DFT results

Formula, Space group, System, expt., Theory, Sommerfeld coefficient γ [mJ/(mol K²)]
VPd5, Cmmm, -, -, PBEsol+DMFT, 32.310
MoNiCu, P-6m2, -, -, PBEsol+DMFT, 3.426
Ti2IrAl3, R-3m, -, -, PBEsol+DMFT, 11.970
Co2Cu4Al, C2/m, -, -, PBEsol+DMFT, 18.312
CuCoPd2As2, P-4m2, -, -, PBEsol+DMFT, 16.782
Mg2Rh2Ge, C2/m, -, -, PBEsol+DMFT, 5.280
Ti3Si, Fm-3m, -, -, PBEsol+DMFT, 33.212
Ni2AuGa, Fm-3m, -, -, PBEsol+DMFT, 7.140
Cr2TaWN4, P3m1, -, -, PBEsol+DMFT, 10.288
(110) ScHfCo2 surface, P4/mmm, 6.6-Å-thick slab, -, PBEsol+DMFT, 9.580
ReFe2Ni, P4/mmm, under an applied pressure of 2.5 GPa, -, PBEsol+DMFT, 38.788
PtNiTe4, P2/m, -, -, PBEsol+DMFT, 6.912
CoPdAu2Sn4, C2/m, "(100)-plane biaxial strain: -2.4%, cell clamped out of plane", -, PBEsol+DMFT, 11.016
FeB-type MnB, -, +1.5% uniaxial deformation along [010], unstrained MnB (Pnma): Sommerfeld coefficient = 5.48 mJ/(mol K²), PBEsol+DMFT, 24.62
Zr3TiBi2P2, P3m1, -, -, PBEsol+DMFT, 5.640
Co9ZnGa2, P4/mmm, at 12 GPa, -, PBEsol+DMFT, 119.92